Simulation summary

When a Ba interstitial in Ba₂Sb₂Zn (space group Ibam, no. 72) (at the chemical potential limit most favorable to the defect) is calculated with r2SCAN+rVV10 with HSE06 band edges (remark: further charges may be stable), the ΔEf(q = +2) with the Fermi energy at the VBM is 1.90 eV, the ΔEf(q = +1) with the Fermi energy at the VBM is 2.60 eV and the ΔEf(q = 0) with the Fermi energy at the VBM is 3.37 eV.

We ran r2SCAN+rVV10 with HSE06 band edges on substitutional Cu on the Mg site in anti-La2O3-type Mg₃Sb₂ (2d site at (1/3, 2/3, 0.37), at the chemical potential limit minimizing the defect formation energy) and found that its ΔEf(q = 0) with the Fermi energy at the VBM is 0.92 eV and its ΔEf(q = -1) with the Fermi energy at the VBM is 0.92 eV.

When an O interstitial in CaO₄Sr₃ (space group Cmmm, no. 65) (at the chemical potential limit most favorable to the defect) is calculated with r2SCAN with HSE06 band edges, the ΔEf(q = +1) with the Fermi energy at the VBM is 1.79 eV, the ΔEf(q = 0) with the Fermi energy at the VBM is 1.63 eV, the ΔEf(q = -1) with the Fermi energy at the VBM is 4.94 eV and the ΔEf(q = -2) with the Fermi energy at the VBM is 7.57 eV.

We ran r2SCAN with HSE06 band edges on a B monovacancy in monoclinic BLi₃N₂ (at the chemical potential limit most favorable to the defect) (remark: further charges may be stable) and found that its ΔEf(q = -3) with the Fermi energy at the VBM is 11.61 eV.

When substitutional C on the O site in C-type O₃Y₂ (at the chemical potential limit most favorable to the defect) is calculated with r2SCAN with HSE06 band edges (remark: further charges may be stable), the ΔEf(q = +4) with the Fermi energy at the VBM is -7.23 eV, the ΔEf(q = +3) with the Fermi energy at the VBM is -4.81 eV, the ΔEf(q = +2) with the Fermi energy at the VBM is -2.39 eV, the ΔEf(q = +1) with the Fermi energy at the VBM is 0.69 eV, the ΔEf(q = 0) with the Fermi energy at the VBM is 3.55 eV and the ΔEf(q = -1) with the Fermi energy at the VBM is 6.97 eV.

When Ir vacancy in IrPS (space group P213) (in the growth that favours it most) is calculated with r2SCAN with HSE06 band edges (remark: further charges may be stable), the ΔEf(q = -3) with the Fermi energy at the VBM is 8.67 eV.

We ran r2SCAN with HSE06 band edges on substitutional Si on the Ga site in Ga₂PSb (space group I-42d, no. 122) (at the chemical potential limit most favorable to the defect) (remark: further charges may be stable) and found that its ΔEf(q = +1) with the Fermi energy at the VBM is -0.06 eV, its ΔEf(q = -1) with the Fermi energy at the VBM is 2.95 eV and its ΔEf(q = -2) with the Fermi energy at the VBM is 5.18 eV.

When a Te monovacancy in CdTe₂Zn (space group Cm, no. 8) (2a site (0.31, 0, 0.32), most favorable growth conditions for the defect) is calculated with r2SCAN+rVV10 with HSE06 band edges (remark: further charges may be stable), the ΔEf(q = +2) with the Fermi energy at the VBM is 0.52 eV, the ΔEf(q = +1) with the Fermi energy at the VBM is 1.63 eV and the ΔEf(q = 0) with the Fermi energy at the VBM is 1.96 eV.

We ran r2SCAN with HSE06 band edges on Ce on Mg's site in high-pressure clinoenstatite (MgSiO3) (space group C2/c) (site 4e at 0 0.73 0.25, in the growth that favours it most) and found that its ΔEf(q = +2) with the Fermi energy at the VBM is -4.58 eV, its ΔEf(q = +1) with the Fermi energy at the VBM is -2.50 eV, its ΔEf(q = 0) with the Fermi energy at the VBM is 3.93 eV, its ΔEf(q = -1) with the Fermi energy at the VBM is 9.48 eV and its ΔEf(q = -3) with the Fermi energy at the VBM is 22.13 eV.

We ran r2SCAN with HSE06 band edges on Bi vacancy in Bi2MgS4 (space group C2/m) (site 4i at 0.35 0 0.14, in the growth that favours it most) and found that its ΔEf(q = +1) with the Fermi energy at the VBM is 0.85 eV, its ΔEf(q = 0) with the Fermi energy at the VBM is 2.35 eV, its ΔEf(q = -1) with the Fermi energy at the VBM is 2.56 eV and its ΔEf(q = -3) with the Fermi energy at the VBM is 4.46 eV.

When a Cu monovacancy in Cu₂S₄SnZn (space group Pmn2₁, no. 31) (at the chemical potential limit most favorable to the defect) is calculated with r2SCAN with HSE06 band edges, the ΔEf(q = 0) with the Fermi energy at the VBM is 0.99 eV and the ΔEf(q = -1) with the Fermi energy at the VBM is 1.06 eV.

We ran r2SCAN+rVV10 with HSE06 band edges on Sn on In's site in HgIn4As4Se (space group R3m) (site 3a at 0 0 0.4, in the growth that favours it most) (remark: Its formation energy is below zero at every Fermi level, so either the crystal takes up this defect in bulk, or a competing phase that would limit it isn't listed) and found that its ΔEf(q = +1) with the Fermi energy at the VBM is -0.49 eV and its ΔEf(q = 0) with the Fermi energy at the VBM is -0.19 eV.

We ran r2SCAN+rVV10 with HSE06 band edges on substitutional F on the Te site in Bi₂S₂Te (space group R3m, no. 160) (at the chemical potential limit most favorable to the defect) and found that its ΔEf(q = +1) with the Fermi energy at the VBM is -0.18 eV, its ΔEf(q = 0) with the Fermi energy at the VBM is 0.98 eV and its ΔEf(q = -1) with the Fermi energy at the VBM is 2.35 eV.

We ran r2SCAN with HSE06 band edges on substitutional Cl on the O site in O₂RbTm (space group R-3m, no. 166) (at the chemical potential limit most favorable to the defect) (remark: further charges may be stable) and found that its ΔEf(q = 0) with the Fermi energy at the VBM is 4.60 eV.

We ran r2SCAN+rVV10 with HSE06 band edges on Li on Zn's site in ZnInGeAs3 (space group Cm) (in the growth that favours it most) and found that its ΔEf(q = 0) with the Fermi energy at the VBM is 0.68 eV and its ΔEf(q = -1) with the Fermi energy at the VBM is 0.72 eV.

We ran r2SCAN+rVV10 with HSE06 band edges on substitutional Zn on the In site in As₄In₂MgSn (space group I-42m, no. 121) (at the chemical potential limit most favorable to the defect) and found that its ΔEf(q = 0) with the Fermi energy at the VBM is 1.07 eV and its ΔEf(q = -1) with the Fermi energy at the VBM is 1.10 eV.

When a Hf monovacancy in AlHf₂Pd₂Sb (space group I-42d, no. 122) (at the chemical potential limit most favorable to the defect) is calculated with r2SCAN with HSE06 band edges (remark: further charges may be stable), the ΔEf(q = 0) with the Fermi energy at the VBM is 3.90 eV, the ΔEf(q = -1) with the Fermi energy at the VBM is 4.16 eV, the ΔEf(q = -2) with the Fermi energy at the VBM is 4.38 eV, the ΔEf(q = -3) with the Fermi energy at the VBM is 4.95 eV and the ΔEf(q = -4) with the Fermi energy at the VBM is 5.70 eV.

We ran r2SCAN with HSE06 band edges on an O monovacancy in andalusite (Al₂O₅Si) (4g site at (0.08, 0.14, 0), under growth conditions most favorable to the defect) (remark: further charges may be stable) and found that its ΔEf(q = +2) with the Fermi energy at the VBM is -5.20 eV, its ΔEf(q = +1) with the Fermi energy at the VBM is -1.71 eV and its ΔEf(q = 0) with the Fermi energy at the VBM is 1.58 eV.

We ran r2SCAN with HSE06 band edges on Si on B's site in PrBO3 (space group Pnma) (in the growth that favours it most) and found that its ΔEf(q = +1) with the Fermi energy at the VBM is -1.04 eV, its ΔEf(q = 0) with the Fermi energy at the VBM is 2.65 eV and its ΔEf(q = -1) with the Fermi energy at the VBM is 6.47 eV.

We ran r2SCAN with HSE06 band edges on an In interstitial in Bi₃In₅S₁₂ (space group C2/m, no. 12) (at the chemical potential limit most favorable to the defect) (remark: further charges may be stable) and found that its ΔEf(q = +3) with the Fermi energy at the VBM is -3.28 eV, its ΔEf(q = +2) with the Fermi energy at the VBM is -2.06 eV and its ΔEf(q = +1) with the Fermi energy at the VBM is -0.93 eV.

When a Cd monovacancy in Cd₃Te₄Zn (space group P-43m, no. 215) (at the chemical potential limit most favorable to the defect) is calculated with r2SCAN+rVV10 with HSE06 band edges, the ΔEf(q = +2) with the Fermi energy at the VBM is 1.86 eV, the ΔEf(q = 0) with the Fermi energy at the VBM is 1.85 eV, the ΔEf(q = -1) with the Fermi energy at the VBM is 2.10 eV and the ΔEf(q = -2) with the Fermi energy at the VBM is 2.64 eV.

When a Sn monovacancy in GeMg₂N₄Sn (space group Pmn2₁, no. 31) (μi fixed by the host's decomposition phases) is calculated with r2SCAN with HSE06 band edges (remark: further charges may be stable), the ΔEf(q = -2) with the Fermi energy at the VBM is 11.00 eV, the ΔEf(q = -3) with the Fermi energy at the VBM is 13.89 eV and the ΔEf(q = -4) with the Fermi energy at the VBM is 17.07 eV.

We ran r2SCAN with HSE06 band edges on an Al monovacancy in AlCuMg₂Se₄ (space group I-42m, no. 121) (at the chemical potential limit most favorable to the defect) and found that its ΔEf(q = -3) with the Fermi energy at the VBM is 7.17 eV.

We ran r2SCAN with HSE06 band edges on a Se antisite on the Ge site in Ga₂GeSe (space group I-42d, no. 122) (at the chemical potential limit most favorable to the defect) (remark: further charges may be stable) and found that its ΔEf(q = +2) with the Fermi energy at the VBM is -0.33 eV, its ΔEf(q = +1) with the Fermi energy at the VBM is 0.85 eV and its ΔEf(q = 0) with the Fermi energy at the VBM is 2.05 eV.

We ran r2SCAN with HSE06 band edges on substitutional N on the Se site in Pt₂Se₃Tl (space group P-3m1, no. 164) (at the chemical potential limit most favorable to the defect) and found that its ΔEf(q = +1) with the Fermi energy at the VBM is 3.38 eV, its ΔEf(q = 0) with the Fermi energy at the VBM is 3.27 eV and its ΔEf(q = -1) with the Fermi energy at the VBM is 4.07 eV.

We ran r2SCAN with HSE06 band edges on substitutional Li on the Sr site in O₆Sr₂WZn (space group P2₁/c, no. 14) (at the chemical potential limit most favorable to the defect) (remark: The perfect crystal gains by a distortion that a defect or a carrier set off in another calculation, so it is probably unstable at 0 K, and these numbers are for the undistorted form) and found that its ΔEf(q = +1) with the Fermi energy at the VBM is 1.56 eV and its ΔEf(q = -1) with the Fermi energy at the VBM is 3.42 eV.

When substitutional Cl on the O site in cubic O₃SrTi (space group Pm-3m, no. 221) (at the chemical potential limit most favorable to the defect) is calculated with r2SCAN with HSE06 band edges (remark: further charges may be stable; The perfect crystal gains by a distortion that a defect or a carrier set off in another calculation, so it is probably unstable at 0 K, and these numbers are for the undistorted form), the ΔEf(q = 0) with the Fermi energy at the VBM is 2.67 eV.

We ran r2SCAN+rVV10 with HSE06 band edges on interstitial Zn in CdZn3Se4 (space group P-4m2) (in the growth that favours it most) (remark: further charges may be stable) and found that its ΔEf(q = +2) with the Fermi energy at the VBM is -0.61 eV, its ΔEf(q = +1) with the Fermi energy at the VBM is 1.18 eV and its ΔEf(q = 0) with the Fermi energy at the VBM is 2.86 eV.

We ran r2SCAN with HSE06 band edges on substitutional Te on the Sb site in α-AgMgSb (at the chemical potential limit most favorable to the defect) (remark: further charges may be stable) and found that its ΔEf(q = +1) with the Fermi energy at the VBM is 0.78 eV and its ΔEf(q = 0) with the Fermi energy at the VBM is 1.07 eV.

When interstitial H in FOY (space group Pnma, no. 62) (at the chemical potential limit most favorable to the defect) is calculated with r2SCAN with HSE06 band edges, the ΔEf(q = +1) with the Fermi energy at the VBM is -1.68 eV and the ΔEf(q = -1) with the Fermi energy at the VBM is 5.72 eV.

We ran r2SCAN+rVV10 with HSE06 band edges on a Se interstitial in AsInSe₃ (space group C2/m, no. 12) (at the chemical potential limit most favorable to the defect) (remark: further charges may be stable) and found that its ΔEf(q = 0) with the Fermi energy at the VBM is -0.03 eV and its ΔEf(q = -2) with the Fermi energy at the VBM is 1.46 eV.

We ran r2SCAN with HSE06 band edges on Cl on O's site in K4B10O15(OH)4 (space group C2/c) (site 8f at 0.02 0.21 0.63, in the growth that favours it most) and found that its ΔEf(q = +1) with the Fermi energy at the VBM is 0.07 eV, its ΔEf(q = 0) with the Fermi energy at the VBM is 5.72 eV and its ΔEf(q = -1) with the Fermi energy at the VBM is 9.67 eV.